Computed values

Q: What does evGW@r2SCAN give for C10H12N2 [P21/c, No. 14] (at 1.5 GPa)?
A: The calculated direct band gap is 6.723 eV.